Calculated properties

α-Al2O3 (space group R-3c), Mn substituting for Al, 1 in 16 | r2SCAN | net spin moment of the cell: 4 μB | largest spin moment on one atom: 3.683 μB
B4P2AsSb (space group P-4m2), neutral P interstitial, 32-atom cell | r2SCAN | net spin moment of the cell: 1 μB | largest spin moment on one atom: 0.133 μB
Rb₂Ag₂HfS₄ (space group C222), Sr(Rb), on 1 of 8 sublattice sites | HSE06 (remark: doubtful) | net spin moment of the cell: 0.500 μB | largest spin moment on one atom: 0.032 μB
Sc4Co3Zn (space group P4/mmm), Cu substituting for Zn, 1 in 4 | PBEsol (remark: doubtful) | net spin moment of the cell: 1.016 μB
CsCuS (space group Cmcm), neutral S-on-Cu antisite, 36-atom cell | DD-r²SCANH (remark: doubtful) | net spin moment of the cell: 1 μB
ordered BaSe₀.₂₅Te₀.₇₅ (space group Pmmm), Bi(Te) (site 2 of 2), on 1 of 12 sublattice sites | TASK | net spin moment of the cell: 0.980 μB | largest spin moment on one atom: 0.378 μB
Mo₃VS₃Se₅ (space group P3m1), Ti(Mo) (site 1 of 3), on 1 of 9 sublattice sites | r²SCAN+rVV10 (remark: doubtful) | net spin moment of the cell: 3.434 μB
Mg₆LaCu₂ (space group P4/mmm), Mn(Cu), doped with 25% manganese | LDA | net spin moment of the cell: 3.142 μB | largest spin moment on one atom: 3.297 μB
CoPt₄ (space group I4/mmm), Pt(Co)×, supercell of 25 atoms | PBEsol (remark: doubtful) | net spin moment of the cell: 11.79 μB
Ba2Mn2As2O (space group C2/m), neutral As vacancy, 28-atom cell | PBEsol (remark: doubtful: the moment doesn't fit the electron count, so bands are partly filled on this k-mesh) | net spin moment of the cell: 0.536 μB | largest spin moment on one atom: 3.328 μB
CsGeO₆I (space group P312), Liᵢ×, supercell of 27 atoms | r2SCAN | net spin moment of the cell: 1 μB | largest spin moment on one atom: 0.135 μB
LiH₂OCl (space group Pmma), N(O), on 1 of 8 sublattice sites | PBEsol | net spin moment of the cell: 1 μB | largest spin moment on one atom: 0.293 μB